First-principles data

Within r2SCAN, Be6BO6N in R3m is found to have a magnetic moment of 0.00 μB/formula unit.
RhRu2Fe in I-4m2, No. 119 was studied in v2-sregTM (remark: not the ground state), where its net moment equals 2.31 μB/formula unit.
ZnMnTe2 in P-4m2, No. 115 was studied in LDA (remark: not the ground state), where its magnetic moment equals 4.84 μB/formula unit.
Co6PtFe in P4/mmm, No. 123 was studied in LAK (remark: another spin order may be lower), where its magnetic moment per formula unit equals 14.71 μB.
Within r2SCAN, CrWHf in Imma, No. 74 is found to have a net magnetic moment per formula unit of 0.00 μB.
Within optB88-vdW, IrCo in I41/amd is found to have a magnetic moment of 0.67 μB/formula unit.
V5Ti in C2/m, No. 12 was studied in r2SCAN, where its total magnetic moment per formula unit equals 0.00 μB.
Cu3Fe4(PO4)6 in P-1 was studied in r2SCAN+U, where its magnetic moment equals 0.00 μB per formula unit.
Within r2SCAN, Rh6FeB3 in Cm, No. 8 is found to have a total magnetic moment of 4.89 μB/formula unit.
CuSr2LiAs2 in P-6m2, No. 187 was studied in r2SCAN+rVV10, where its magnetic moment equals 0.00 μB/formula unit.
Na3Ca2BiO6 in Fddd was studied in r2SCAN+rVV10, where its magnetic moment equals 0.00 μB/formula unit.
Within r2SCAN, La4C5 in Pbam is found to have a net moment per formula unit of 0.00 μB.
Within AM05, ilmenite-type SnMnO3 is found to have a magnetic moment of 0.00 μB per formula unit.
Within r2SCAN+rVV10, Cs2RbBiCl6 in P21/c is found to have a net moment of 0.00 μB/formula unit.
La3IrO7 in Cmcm was studied in N12 (remark: other calculations of this phase find no net moment), where its net magnetic moment equals 1.99 μB/formula unit.
Within r2SCAN, PtBa2Cs2Po2 in R-3m, No. 166 is found to have a net magnetic moment of 0.00 μB per formula unit.
TlMnPuSe3 in Cmcm was studied in r2SCAN+rVV10, where its net moment equals 0.00 μB per formula unit.
Within r2SCAN+rVV10, VNaCsTe3 in Cmcm, No. 63 is found to have a net magnetic moment of 0.00 μB per formula unit.
Ni2Pt3PdFe2 in Pmmm, No. 47 was studied in PBE, where its net moment per formula unit equals 9.33 μB.
Within r2SCAN+U, BeMnFeO4 in Pnma is found to have a magnetic moment per formula unit of 0.00 μB.
C15 Fe2Zr was studied in PBEsol, where its total magnetic moment equals 3.07 μB per formula unit.
V3AsN in Cmcm was studied in r2SCAN, where its magnetic moment per formula unit equals 0.00 μB.
Rb3Br2Cl in P-3m1, No. 164 was studied in r2SCAN+rVV10, where its net magnetic moment equals 0.00 μB per formula unit.
SnPbS2 in Pmc21, No. 26 was studied in vdW-DF-cx, where its total magnetic moment per formula unit equals 0.00 μB.
MnO2 in Pbca, No. 61 was studied in r2SCAN+U, where its magnetic moment equals 0.00 μB/formula unit.
AgPdSrBa in Pmmn, No. 59 was studied in r2SCAN, where its magnetic moment per formula unit equals 0.00 μB.
Cr5Ge3 in I4/mcm, No. 140 was studied in BEEF-vdW (remark: in its own antiferromagnetic order), where its total magnetic moment per formula unit equals 0.00 μB.
TiWO10P2 in P21, No. 4 was studied in r2SCAN+U, where its magnetic moment equals 0.00 μB per formula unit.
Zn9Pt2La in I41/amd, No. 141 was studied in r2SCAN, where its magnetic moment equals 0.00 μB/formula unit.
Within r2SCAN, G-phase Al16Ni7Ti6 is found to have a net magnetic moment of 0.00 μB per formula unit.
Within MVS, FeCr2 in Cmcm, No. 63 (remark: another spin order may be lower) is found to have a net moment per formula unit of 2.30 μB.
Within r2SCAN+rVV10, CsCuWSe4 in P4/n is found to have a total spin moment of 0.00 μB per formula unit.